DFT results

Within OFR2, ferroelectric LiTaO3 (space group R3c) is found to have a volume of the conventional unit cell (hexagonal axes, 30 atoms) of 315.2 Å³.